CdI2-type S2Si (sheared by +2.25% between the [0001] and [1-100] axes) was studied in r²SCAN+D3(BJ), where its strain-induced change in total energy equals 0.275 meV atom⁻¹ and its shear component of the stress tensor equals 0.207 GPa.
Within PET-OMat-S (machine-learned potential), CuAlTe2 (I-42d) (-2.4% biaxial strain in the (001) plane, other dimensions held) is found to have a strain-induced change in total energy of 11.74 meV atom⁻¹ and a mean in-plane stress σ_∥ (positive = tensile) of -2.973 GPa.
Within PET-OMAD-S (machine-learned potential), Cu3Au-type Pt3Ti (-2% uniaxial deformation along [110]) is found to have a strain-induced change in total energy of 6.353 meV atom⁻¹ and a stress along the uniaxial loading direction (positive for tension) of -7.154 GPa.
Within PET-OMAD-S (machine-learned potential), Ge5SSeTe3 (Cm, monoclinic) (biaxial ε_∥ = -2%, (001) plane) is found to have a strain-induced change in total energy of 3.620 meV atom⁻¹ and a mean in-plane stress σ_∥ (positive = tensile) of -1.163 GPa.
Within r²SCAN+D3(BJ), Bi2OS2 (P4/nmm, tetragonal) (biaxial ε_∥ = +3%, (001) plane) is found to have a strain-induced change in total energy of 22.09 meV atom⁻¹ and a mean in-plane stress σ_∥ (positive = tensile) of 5.208 GPa.
Within r²SCAN+D3(BJ), BiSbAlS4Br (Cm) (-1.6% biaxial strain in the (001) plane) is found to have a strain-induced change in total energy of 3.592 meV atom⁻¹ and a mean in-plane stress σ_∥ (positive = tensile) of -1.543 GPa.
CaCu3PdZn2 (Fmm2) (-1.6% biaxial strain in the (001) plane) was studied in GGA-PBEsol, where its strain-induced change in total energy equals 4.744 meV atom⁻¹ and its mean in-plane stress σ_∥ (positive = tensile) equals -3.221 GPa.
Within PET-MAD-S 1.6 (machine-learned potential), tetragonal BaO2 (I4/mmm) (-2% uniaxial strain along [100]) is found to have a strain-induced change in total energy of 2.147 meV atom⁻¹ and a stress along the uniaxial loading direction (positive for tension) of -2.043 GPa.
Within PET-OMAD-S (machine-learned potential), InS2Ta (P-6m2, hexagonal) (+1.2% uniaxial deformation along [0001]) is found to have a strain-induced change in total energy of 1.173 meV atom⁻¹ and a stress along the uniaxial loading direction (positive for tension) of 1.499 GPa.
Sr2Ca4SeTe5 (C2/m) (+1% uniaxial strain along [010]) was studied in PET-OMat-S (machine-learned potential), where its strain-induced change in total energy equals 0.545 meV atom⁻¹ and its stress along the uniaxial loading direction (positive for tension) equals 0.513 GPa.
AsCd2Ge2P3 (C2, monoclinic) (+1% uniaxial deformation along [100]) was studied in r²SCAN+rVV10, where its strain-induced change in total energy equals 0.552 meV atom⁻¹ and its stress along the uniaxial loading direction (positive for tension) equals 0.780 GPa.
Within GGA-PBEsol, Al3GaLa2Pd4 (P-4m2, tetragonal) (-3.6% strain along the [001] axis, no transverse cell relaxation) (remark: doubtful) is found to have a strain-induced change in total energy of 11.16 meV atom⁻¹.